Simulation summary

Y2S (space group P-3m1, #164) / r2SCAN+rVV10 / spectral reflectance R(λ) at 450 nm 41 % / spectral reflectance R(λ) at 550 nm 45 % / spectral reflectance R(λ) at 633 nm 53 % / spectral reflectance R(λ) at 650 nm 53 %
Zn8PdY3 (space group R3m, #160) / r2SCAN meta-GGA / spectral reflectance R(λ) at 450 nm 48 % / spectral reflectance R(λ) at 550 nm 57 % / spectral reflectance R(λ) at 633 nm 60 % / spectral reflectance R(λ) at 650 nm 60 %
TiNi3Al2 (space group P4/mmm) / r2SCAN meta-GGA / spectral reflectance R(λ) at 450 nm 44 % / spectral reflectance R(λ) at 550 nm 42 % / spectral reflectance R(λ) at 633 nm 36 % / spectral reflectance R(λ) at 650 nm 37 %
CuRuYLa (space group F-43m, #216) / r2SCAN meta-GGA / spectral reflectance R(λ) at 450 nm 46 % / spectral reflectance R(λ) at 550 nm 52 % / spectral reflectance R(λ) at 633 nm 55 % / spectral reflectance R(λ) at 650 nm 55 %
Ga4PtRhY2 (space group Amm2, #38) / r2SCAN meta-GGA / spectral reflectance R(λ) at 450 nm 48 % / spectral reflectance R(λ) at 550 nm 52 % / spectral reflectance R(λ) at 633 nm 55 % / spectral reflectance R(λ) at 650 nm 54 %
PdZr2Sb3 (space group P-4m2, #115) / r2SCAN meta-GGA / spectral reflectance R(λ) at 450 nm 44 % / spectral reflectance R(λ) at 550 nm 44 % / spectral reflectance R(λ) at 633 nm 51 % / spectral reflectance R(λ) at 650 nm 54 %